First-principles data

Crystal & Symmetry & Theory & Bulk modulus K [GPa] \\
\hline
CaZr2Ni2 & I4/mmm & DFT-HSE06 & 87 \\